Simulation summary

r2SCAN gives Y2Zn2Se (space group R-3m) an energy above the ground-state hull of 16 meV atom⁻¹, a cohesive energy of 3.81 eV per atom, a Fermi-level density of states of 0.76 per eV per atom, a bare linear specific-heat coefficient γb of 8.90 mJ/(mol K²) and a density of 5.82 g/cc.
r2SCAN predicts that CeYS2F2 (space group P4mm) has an energy above the ground-state hull of 20 meV atom⁻¹, a cohesive energy of 5.96 eV per atom, a Fermi-level density of states of 0.015 per eV per atom, a bare linear specific-heat coefficient γb of 0.18 mJ/(mol K²) and a density of 5.28 g/cc.
r2SCAN predicts that SrAu10In2 (space group Fmmm) has an energy above the ground-state hull of 62 meV atom⁻¹, a cohesive energy of 3.39 eV per atom, a Fermi-level density of states of 0.28 per eV per atom, a bare linear specific-heat coefficient γb of 8.6 mJ/(mol K²), a density of 14.46 g/cc and a ΔEf with SOC of -0.241 eV per atom.
r2SCAN gives Sc4Mg3In2 (space group P-3m1) an energy above the ground-state hull of 45 meV atom⁻¹, a cohesive energy of 3.17 eV per atom, a Fermi-level density of states of 0.47 per eV per atom, a bare linear specific-heat coefficient γb of 9.99 mJ/(mol K²) and a density of 3.88 g/cc.
r2SCAN gives Ba4Pd3 (space group I-43d) an energy above the ground-state hull of 19 meV atom⁻¹, a cohesive energy of 3.43 eV per atom, a Fermi-level density of states of 0.41 per eV per atom, a bare linear specific-heat coefficient γb of 6.79 mJ/(mol K²) and a density of 6.10 g/cc.
r2SCAN gives Ti3PdPt2ZnIn2 (space group Amm2) an energy above the ground-state hull of 31 meV atom⁻¹, a cohesive energy of 4.64 eV per atom, a Fermi-level density of states of 0.29 per eV per atom, a bare linear specific-heat coefficient γb of 6.12 mJ/(mol K²), a density of 10.4 g/cc and a ΔEf with SOC of -0.664 eV per atom.
r²SCAN+rVV10 gives K2Tl2Te2S (space group C2/m) an energy above the ground-state hull of 62 meV atom⁻¹, a cohesive energy of 2.80 eV per atom, a Fermi-level density of states of 0.03 per eV per atom, a bare linear specific-heat coefficient γb of 0.56 mJ/(mol K²), a density of 5.12 g/cc and a ΔEf with SOC of -0.698 eV per atom.
r2SCAN predicts that VPd2Pt9 (space group P4/mmm) has an energy above the ground-state hull of 9 meV atom⁻¹, a cohesive energy of 5.55 eV per atom, a Fermi-level density of states of 1.28 per eV per atom, a bare linear specific-heat coefficient γb of 36.2 mJ/(mol K²), a density of 18.62 g/cc and a ΔEf with SOC of -0.215 eV per atom.
r²SCAN+rVV10 gives NiPtS4 (space group P2/m) an energy above the ground-state hull of 84 meV atom⁻¹, a cohesive energy of 4.26 eV per atom, a Fermi-level density of states of 0.03 per eV per atom, a bare linear specific-heat coefficient γb of 0.42 mJ/(mol K²), a density of 5.69 g/cc and a ΔEf with SOC of -0.370 eV per atom.
r2SCAN predicts that V2MnFe (space group Fm-3m) has an energy above the ground-state hull of 15 meV atom⁻¹, a cohesive energy of 4.46 eV per atom, a Fermi-level density of states of 0.40 per eV per atom, a bare linear specific-heat coefficient γb of 3.80 mJ/(mol K²) and a density of 6.67 g/cc.
r2SCAN predicts that Y3ScAg4 (space group P4/mmm) has an energy above the ground-state hull of 8 meV atom⁻¹, a cohesive energy of 3.78 eV per atom, a Fermi-level density of states of 0.59 per eV per atom, a bare linear specific-heat coefficient γb of 11.20 mJ/(mol K²) and a density of 6.76 g/cc.
r²SCAN+rVV10 predicts that La3PtBi (space group Pnma) has an energy above the ground-state hull of 41 meV atom⁻¹, a cohesive energy of 5.29 eV per atom, a Fermi-level density of states of 0.76 per eV per atom, a bare linear specific-heat coefficient γb of 8.95 mJ/(mol K²), a density of 8.47 g/cc and a ΔEf with SOC of -1.008 eV per atom.
r2SCAN predicts that Ti2Ag (space group I4/mmm) has an energy above the ground-state hull of 0.0 meV atom⁻¹, a cohesive energy of 4.12 eV per atom, a Fermi-level density of states of 0.54 per eV per atom, a bare linear specific-heat coefficient γb of 3.81 mJ/(mol K²) and a density of 6.60 g/cc.
r2SCAN gives Y3Pt5Cu2 (space group P4/mbm) an energy above the ground-state hull of 24 meV atom⁻¹, a cohesive energy of 5.83 eV per atom, a Fermi-level density of states of 0.38 per eV per atom, a bare linear specific-heat coefficient γb of 9.1 mJ/(mol K²), a density of 12.7 g/cc and a ΔEf with SOC of -0.952 eV per atom.
r2SCAN gives EuCrO4 (space group I4_1/amd) an energy above the ground-state hull of 0.0 meV atom⁻¹, a cohesive energy of 5.46 eV per atom, a Fermi-level density of states of 0.58 per eV per atom, a bare linear specific-heat coefficient γb of 8.22 mJ/(mol K²) and a density of 5.20 g/cc.
r2SCAN gives YMg3Ag4 (space group P4/mmm) an energy above the ground-state hull of 38 meV atom⁻¹, a cohesive energy of 2.81 eV per atom, a Fermi-level density of states of 0.42 per eV per atom, a bare linear specific-heat coefficient γb of 7.92 mJ/(mol K²) and a density of 6.23 g/cc.
r2SCAN predicts that CaPdAl2 (space group Cmcm) has an energy above the ground-state hull of 0.0 meV atom⁻¹, a cohesive energy of 4.05 eV per atom, a Fermi-level density of states of 0.39 per eV per atom, a bare linear specific-heat coefficient γb of 3.72 mJ/(mol K²) and a density of 4.17 g/cc.
r²SCAN+rVV10 predicts that Sr2Pd2Bi (space group C2/c) has an energy above the ground-state hull of 71 meV atom⁻¹, a cohesive energy of 3.83 eV per atom, a Fermi-level density of states of 0.43 per eV per atom, a bare linear specific-heat coefficient γb of 5.05 mJ/(mol K²), a density of 7.74 g/cc and a ΔEf with SOC of -0.744 eV per atom.
r²SCAN+U+rVV10 predicts that K3Cr2Cl7 (space group I4/mmm) has an energy above the ground-state hull of 26 meV atom⁻¹, a Fermi-level density of states of 0.16 per eV per atom, a bare linear specific-heat coefficient γb of 4.4 mJ/(mol K²) and a density of 2.58 g/cc.
r2SCAN gives Zr3RhPd2Zn3 (space group P-62m) an energy above the ground-state hull of 40 meV atom⁻¹, a cohesive energy of 4.51 eV per atom, a Fermi-level density of states of 0.64 per eV per atom, a bare linear specific-heat coefficient γb of 13.59 mJ/(mol K²) and a density of 8.54 g/cc.
r2SCAN predicts that TiNbC2 (space group R-3m) has an energy above the ground-state hull of 7 meV atom⁻¹, a cohesive energy of 7.43 eV per atom, a Fermi-level density of states of 0.30 per eV per atom, a bare linear specific-heat coefficient γb of 2.84 mJ/(mol K²) and a density of 6.39 g/cc.
r2SCAN gives Zr6C2NSe3 (space group C2/m) an energy above the ground-state hull of 92 meV atom⁻¹, a cohesive energy of 6.56 eV per atom, a Fermi-level density of states of 0.56 per eV per atom, a bare linear specific-heat coefficient γb of 16.0 mJ/(mol K²) and a density of 6.89 g/cc.
r2SCAN predicts that ScCo (space group Pm-3m) has an energy above the ground-state hull of 0.0 meV atom⁻¹, a cohesive energy of 4.67 eV per atom, a Fermi-level density of states of 0.29 per eV per atom, a bare linear specific-heat coefficient γb of 1.34 mJ/(mol K²) and a density of 5.58 g/cc. Measurements on it find a Sommerfeld coefficient of 2.96 mJ/(mol K²) (CsCl type).
r²SCAN+rVV10 predicts that Sr3ZnAs3 (space group Cmce) has an energy above the ground-state hull of 64 meV atom⁻¹, a cohesive energy of 3.52 eV per atom, a Fermi-level density of states of 0.64 per eV per atom, a bare linear specific-heat coefficient γb of 10.57 mJ/(mol K²) and a density of 4.68 g/cc.